First-principles data

| compound | symmetry | method | result |
|---|---|---|---|
| rhombohedral SrY2Al9 | No. 166 | r2SCAN meta-GGA | unit cell volume (hexagonal axes, 36 atoms) 728.1 Å³ |
| CdHg6Se5Te2 | R3m | HSE06 hybrid DFT | unit cell volume (hexagonal axes) 1305 Å³; number of atoms in the cell 42 |
| orthorhombic CuBe2GaTe4 | No. 31 | r2SCAN+rVV10 | unit cell volume (Z = 2) 393.0 Å³ |
| tetragonal RbSnTe2 | No. 121 | r2SCAN+rVV10 | unit cell volume (Z = 4) 596.8 Å³; volume per atom 37.30 Å³ |
| cubic TlAlO2 | No. 227 | DFT-LDA | unit cell volume (Z = 8) 501.3 Å³ |
| Li2La | Fd-3m | r2SCAN meta-GGA | unit cell volume 641.0 Å³; number of formula units Z 8 |
| rhombohedral ZnPb4S5 | No. 166 | DFT (PBEsol) | unit cell volume (hexagonal axes, Z = 3) 705.3 Å³ |
| orthorhombic Ba2CuAgAs2 | No. 38 | DFT (PBEsol) | unit cell volume (24 atoms) 724.2 Å³ |
| Ag6Cd3Sb4Se9S3 | R3 | r2SCANh | unit cell volume (hexagonal axes) 2067 Å³; number of atoms in the cell 75; volume per atom 27.56 Å³ |
| CdZn3S4 | Cm | PET-OMAD-S (machine-learned potential) | unit cell volume (16 atoms) 328.6 Å³ |
| Hg4Br3Cl3I2 | Fmm2 | PET-OMAD-S+D3(BJ) (machine-learned potential) | unit cell volume (48 atoms) 1443 Å³ |
| HfTi4C5 | I4/m | r2SCAN meta-GGA | unit cell volume 212.9 Å³; number of formula units Z 2; volume per atom 10.64 Å³ |
| triclinic Bi6TcO12 | No. 2 | r2SCAN meta-GGA | unit cell volume 289.9 Å³; number of atoms in the cell 19; volume per atom 15.26 Å³ |
| monoclinic Li3CrB2O6 | No. 14 | PBE+U | unit cell volume (24 atoms) 222.5 Å³ |
| orthorhombic Ti5Sn | No. 65 | PET-OMat-S (machine-learned potential) | unit cell volume 215.0 Å³; number of atoms in the cell 12 |
| tetragonal CuIr2Al4 | No. 123 | r2SCAN meta-GGA | unit cell volume (14 atoms) 206.8 Å³ |
| cubic ScAu15 | No. 229 | r2SCAN meta-GGA | unit cell volume 564.8 Å³; number of atoms in the cell 32; volume per atom 17.65 Å³ |
| orthorhombic In5As3S3 | No. 25 | PET-MAD-S 1.6 (machine-learned potential) | unit cell volume (11 atoms) 313.8 Å³ |
| Ba3GeS5 | Pnma | r2SCAN+D3 | unit cell volume (Z = 4) 987.8 Å³ |
| orthorhombic Tl2ThTe3 | No. 70 | r2SCAN+rVV10 | unit cell volume (96 atoms) 3539 Å³ |
| tetragonal Sr2CaHf2O7 | No. 107 | PET-MAD-S 1.6 (machine-learned potential) | unit cell volume 345.0 Å³; number of formula units Z 2 |
| monoclinic Ti2AgAl3 | No. 10 | DFT (PBEsol) | unit cell volume (Z = 1) 94.73 Å³ |
| cubic copper | No. 225 | PET-OMat-S (machine-learned potential) | unit cell volume (4 atoms) 47.13 Å³ |
| D024 TiNi3 | - | revPBE+D3 | unit cell volume (16 atoms) 178.1 Å³ |